Computed values

Within r2SCAN meta-GGA, CsGaP2 (P212121) is found to have a cell volume of 445.6 Å³, a number of formula units Z of 4 and a volume per atom of 27.85 Å³.
Within DFT (PBE), N2 Nb1 Ta1 (P-6m2, no. 187) is found to have a unit cell volume (4 atoms) of 43.50 Å³.
HfMoTi2O8 (Cmm2) was studied in SevenNet-0 (machine-learned potential), where its unit-cell volume (Z = 2) equals 278.7 Å³.
Within rVV10, AgCd2GaS4 (Pmn21) is found to have a cell volume V (Z = 2) of 387.8 Å³.
Ba8 Nb15 O48 Ta1 (Cm, no. 8) was studied in r2SCANh, where its volume of the conventional unit cell equals 2006 Å³ and its number of atoms in the cell equals 144.
Within r2SCAN+rVV10, MgHg4SeTe4 (Imm2) is found to have a volume of the conventional unit cell of 660.9 Å³, a number of formula units Z of 2 and a volume per atom of 33.05 Å³.
KNi2P2 (C2/m) was studied in r2SCAN+rVV10, where its cell volume equals 184.9 Å³ and its number of atoms in the cell equals 10.
Ta4 W1 (R-3m, no. 166) was studied in rev-vdW-DF2, where its unit cell volume (hexagonal axes) equals 262.2 Å³ and its number of atoms in the cell equals 15.
Ba1 Nb4 O6 (P4/mmm, no. 123) was studied in r2SCAN meta-GGA, where its conventional cell volume equals 144.4 Å³ and its number of atoms in the cell equals 11.
Within DFT (PBE), Co1 Mn1 Ni6 (P4/mmm, no. 123) is found to have a conventional cell volume of 89.40 Å³ and a number of formula units Z of 1.
Within PET-OMAD-S (machine-learned potential), Pb1 Se4 W1 (I41/a, no. 88) is found to have a conventional cell volume of 669.1 Å³ and a number of formula units Z of 4.
Mo3 W1 (P4/mmm, no. 123) was studied in PET-OMAD-S (machine-learned potential), where its unit cell volume (4 atoms) equals 61.69 Å³.
B6 Mg2 W1 (P6/mmm, no. 191) was studied in r2SCAN meta-GGA, where its cell volume V equals 80.46 Å³, its number of formula units Z equals 1 and its volume per atom equals 8.940 Å³.
ferrous telluride (FeTe) (F-43m, no. 216) was studied in DFT (PBEsol) (remark: not the ground state), where its unit cell volume equals 193.3 Å³ and its number of formula units Z equals 4.
S2 Sc3 Si1 (Immm, no. 71) was studied in r2SCAN meta-GGA, where its unit-cell volume (Z = 2) equals 224.4 Å³ and its volume per atom equals 18.70 Å³.
Li2CoCrO4 (R-3m) was studied in r2SCAN+U, where its unit cell volume (hexagonal axes) equals 199.9 Å³ and its number of atoms in the cell equals 24.
C1 Si1 Ta1 W1 (R3m, no. 160) was studied in r2SCAN meta-GGA, where its cell volume V (hexagonal axes) equals 162.6 Å³ and its number of formula units Z equals 3.
Be2 Mg3 Se4 Te1 (R3m, no. 160) was studied in DFT (PBEsol), where its unit cell volume (hexagonal axes) equals 701.7 Å³ and its number of atoms in the cell equals 30.
Ge3 In1 Ir4 Y2 (P-4m2, no. 115) was studied in HSE06 hybrid DFT, where its conventional cell volume (Z = 1) equals 183.1 Å³.
Within r2SCAN+rVV10, Al1 Lu1 O8 Ta2 (P2/m, no. 10) is found to have a unit cell volume of 136.8 Å³, a number of atoms in the cell of 12 and a volume per atom of 11.40 Å³.
C3 Si2 Zr1 (Pmm2, no. 25) was studied in MS-B86bl, where its unit cell volume equals 148.4 Å³, its number of formula units Z equals 2 and its volume per atom equals 12.37 Å³.
Within HSE06 hybrid DFT, Ga1 O6 Sb1 Te1 (P312, no. 149) is found to have a unit cell volume of 140.8 Å³ and a number of atoms in the cell of 9.
Within DFT (PBE), HoRhGa2 (Cmcm) is found to have a cell volume (16 atoms) of 292.0 Å³.
C2 Ti1 V1 (R-3m, no. 166) was studied in DFT (PBE), where its unit cell volume (hexagonal axes) equals 229.3 Å³, its number of atoms in the cell equals 24 and its volume per atom equals 9.553 Å³.
Within DFT (PBE), delta-Ni2Al3 (P-3m1, no. 164) is found to have a unit cell volume of 69.45 Å³ and a number of formula units Z of 1.
Within DFT (PBEsol), Ag3 Cu4 Hf4 Pd1 (Amm2, no. 38) is found to have a unit-cell volume of 387.5 Å³ and a number of formula units Z of 2.
Within DFT (PBEsol), O4 Sn1 Ti1 (P312, no. 149) is found to have a unit cell volume of 296.4 Å³ and a number of atoms in the cell of 12.
Heusler Pd2HfIn was studied in r2SCAN meta-GGA, where its conventional cell volume equals 280.5 Å³, its number of formula units Z equals 4 and its volume per atom equals 17.53 Å³.
Fe3Co4PtNi4 (Pmm2) was studied in SevenNet-0 (machine-learned potential), where its unit cell volume equals 136.7 Å³ and its number of formula units Z equals 1.
Within r2SCAN meta-GGA, Ca4 Fe9 O17 (C2, no. 5) is found to have a volume of the conventional unit cell of 697.2 Å³ and a number of formula units Z of 2.
Cu1 Ga2 In1 O4 (P-6m2, no. 187) was studied in MACE-MPA-0+D3(BJ) (machine-learned potential), where its unit-cell volume equals 97.07 Å³ and its number of atoms in the cell equals 8.
Al1 Ba4 Ga3 Mg4 (I4mm, no. 107) was studied in r2SCAN meta-GGA, where its unit cell volume equals 741.6 Å³ and its number of atoms in the cell equals 24.